Electrons as charge carriers in orthorhombic BaCaMgP2 (No. 36) was studied in HSE06 + SOC, where its maximum S²σ/τ at 300 K for abs(S) ≥ 100 μV/K equals 3.6 ×10¹⁰ W/(m K² s), its maximum S²σ/τ at 600 K for abs(S) ≥ 100 μV/K equals 11 ×10¹⁰ W/(m K² s) and its maximum S²σ/τ at 900 K for abs(S) ≥ 100 μV/K equals 28 ×10¹⁰ W/(m K² s).
monoclinic TiVW4 (No. 12) was studied in DFT (r2SCAN), where its density equals 14.9 g cm⁻³.
AgPdIrO6 (P-31c) was studied in DFT (r2SCAN), where its d(log moment)/d(log volume) equals 1.00 and its hydrostatic bulk modulus equals 91.0 GPa.
Within r2SCAN+rVV10, monoclinic SnSiF (No. 13) is found to have a density of 4.43 g cm⁻³, a formation energy with respect to competing phases of 89 meV per atom, a cohesion energy of 4.38 eV atom⁻¹ and an electronic DOS g(EF) of 0.14 per eV per atom.
trigonal AgIn2Sn (No. 164) was studied in DFT (r2SCAN), where its CIE L* equals 92, its a* coordinate in CIELAB color space equals 0.00, its CIELAB b* equals 1 and its C* value in CIELAB color space equals 1.
Within r2SCAN + SOC, electrons as charge carriers in hexagonal CaAuSb (No. 186) (remark: The undoped crystal's own electrons and holes change the coefficient by 10 μV/K or more up to 10¹⁹ per cm³ at 300 K, up to 10²⁰ at 600 K and up to 10²⁰ at 900 K, and the second set's often at heavier doping and lower temperature too. Those values, of which some even have their sign reversed, hang on the overlap, and on giving electrons and holes the same relaxation time. r2SCAN can close a real gap) is found to have a highest power factor normalised by the relaxation time at 300 K of 12 ×10¹⁰ W/(m K² s).
Within r2SCAN+U and HSE06, K3Ni2F7 (I4/mmm) is found to have an εs of 6.0.
orthorhombic YTiNO2 (No. 24) was studied in hybrid DFT (HSE06), where its computed bandgap equals 2.51 eV.
Na3Ce3InS8 (R-3m) was studied in r2SCAN+rVV10, where its electron occupation of the 3p subshell per sulfur atom equals 4.7 and its centroid of the occupied S 3p PDOS (EF = 0) equals -2.53 eV.
Within DFT (r2SCAN), tetragonal Ho3PON4 (No. 140) is found to have a volume per atom of 11.6 A^3/atom.
Within DFT (r2SCAN), monoclinic V3Rh7 (No. 12) is found to have a width of the energy range where the principal components of Re ε differ in sign of 0.00 eV and an average interband ε₂ between 800 and 2500 nm of 72.
tetragonal SrRuO4 (No. 88) (T = 300 K) was studied in DFT (r2SCAN), where its lattice thermal conductivity κL in the a direction equals 1.9 W m⁻¹ K⁻¹, its b-axis lattice thermal conductivity equals 1.9 W m⁻¹ K⁻¹ and its lattice thermal conductivity κl in the c direction equals 1.6 W m⁻¹ K⁻¹.
Within DFT (r2SCAN), rutile-like cobalt(II) dicyanamide(010) surface (top layer N, then 2 C, from the bulk band edges) is found to have a surface ionization potential (IP) of 6.38 eV.
Within DD-RSH-CAM, the point defect Li_Sr in tetragonal Sr3O(CO4) (No. 140) (8h position, fractional coordinates 0.18, 0.68, 0) is found to have a transition level ε(+1/−1) measured from the VBM of 2.45 eV and a transition level ε(+1/−1) measured down from the CBM of 5.92 eV.
Within DFT (r2SCAN), monoclinic RhSnAs (No. 14) is found to have an interband contribution to ε2 at 3 eV of 19 and an interband contribution to ε2 at 5 eV of 8.5.
Within Stillinger-Weber (force field), tetragonal CdHgZn2S4 (No. 111) (+1.8% [110]/[001] shear strain) is found to have a lowest optical-branch frequency at the BZ center (negative for an imaginary mode) of 96.32 cm⁻¹.